Simulation summary

compound, symmetry, theory, remark, result
AuBe5-type UNi5, -, r2SCAN, -, volume magnetization μ_0M 0.018 T; spin polarization at the Fermi level -68 %
VNi6Al, No. 194, r2SCAN, -, shear elastic modulus 109 GPa; modulus of elasticity 282 GPa
MgZnGe2As4, I-4, an optimally tuned hybrid (PBE-based), -, optimally tuned short-range exact-exchange fraction 25.5 %; ⟨r²⟩ − ⟨r⟩² of the Wannier function used for tuning 3.42 Å²
LuTaO4, No. 36, SevenNet-l3i5 (machine-learned potential), -, lowest ω_opt(Γ) (< 0 if imaginary) 64.59 cm-1
Ge2H12Ga2N2, P21/c, HSE06, doubtful: it includes the strain energy of another functional's geometry, E_f -0.07 eV atom⁻¹
Zr2Fe7, C2/m, r2SCAN, -, "plasma frequency ω_p 2.98 eV; v_F,rms 2.84 ×10⁵ m/s; electrical resistivity times electron MFP 18.4 ×10⁻¹⁶ Ω m²; smallest principal plasma frequency 2.76 eV; ħω_p (max) 3.13 eV; ρ × λ (best axis) 17.0 ×10⁻¹⁶ Ω m²"
C10H8MnN14, No. 2, r²SCAN+rVV10, -, energy above the convex hull 376 meV per atom; atomisation energy per atom 4.85 eV atom⁻¹; mass per unit volume 1.73 g/cm³
SrCoPdO6, No. 149, N12, -, volume per atom 12.9 Å³ per atom